{"compound": "hexagonal CrS", "space_group": "P63/mmc", "system": "on the lattice of CrSe", "method": "DFT-LDA", "DOS within ~0.2 eV of E_F [states/eV per atom]": 0.877, "Fermi velocity averaged over the Fermi surface [10⁵ m/s]": 3.139, "spin polarisation near the Fermi level [%]": 17.72, "maximum site-projected spin moment [Bohr magnetons]": 2.653, "experiment": "unstrained CrS (monoclinic, C2/c): ordered moment = 3.4 μB (for Cr, neutron diffraction)"}
{"compound": "tetragonal RhCoNiO4", "space_group": "P4122", "method": "r2SCAN+U", "μ_0M [T]": 0.31, "spin polarization at E_F [%]": -100}
{"compound": "RbTe2O6", "space_group": "R-3m", "system": "temperature: 300", "method": "Boltzmann equation in r2SCAN", "r²SCAN-calculated mean κ_ph at 300 K [W/(m·K)]": 1.32, "lowest principal lattice thermal conductivity at 300 K from the phonon Boltzmann equation with r2SCAN force constants [W/(m·K)]": 1.26, "ratio of maximum to minimum directional lattice thermal conductivity at 300 K from the Boltzmann transport equation with the r2SCAN functional": 1.07, "mode-averaged phonon linewidth normalized by frequency at 300 K with the r2SCAN meta-GGA [%]": 7.3, "ratio of coherence conductivity κ_c to total lattice thermal conductivity κ_L at 300 K (BTE with the r2SCAN functional) [%]": 36.74}
{"compound": "β-GeS2", "method": "r2SCAN+rVV10", "elastic constant C11 [GPa]": 57.2, "elastic constant C12 [GPa]": 6.1, "elastic constant C13 [GPa]": 3.3, "elastic constant C22 [GPa]": 57.2, "elastic constant C23 [GPa]": 3.6, "elastic constant C33 [GPa]": 17.2}
{"compound": "Y2PtSn2", "space_group": "C2/m", "method": "r2SCAN meta-GGA", "rigidity modulus [GPa]": 41.7, "E-modulus [GPa]": 108, "ν": 0.30, "ρ [g/cc]": 8.35, "bulk modulus B [GPa]": 88.8, "elastic anisotropy index Aᵁ": 0.39}
{"compound": "monoclinic Zn2Ni5Mn2", "space_group": "C2/m", "method": "r2SCAN meta-GGA", "ρ × λ (worst axis) [×10⁻¹⁶ Ω m²]": 53.4}
{"compound": "tetragonal Eu2KRbAs2", "space_group": "P4mm", "method": "HSE06 hybrid DFT", "computed minimum direct band gap [eV]": 1.36}
{"compound": "La3AuSiS7", "space_group": "P63", "method": "r2SCAN meta-GGA", "remark": "signs depend on the cell's orientation", "piezoelectric stress coefficient e14 [C/m2]": 0.09, "piezoelectric stress coefficient e15 [C/m2]": 0.23, "piezoelectric stress coefficient e31 [C/m2]": 0.39, "piezoelectric stress coefficient e33 [C/m2]": -0.36}